Simulation summary

When Ta3C2 in R-3c is calculated with BLYP, the unit cell volume (hexagonal axes, Z = 6) is 402.6 Å³. When Ni3PdGe2Si2 in Pm, #6 is calculated with PBE, the cell volume V (8 atoms) is 109.9 Å³.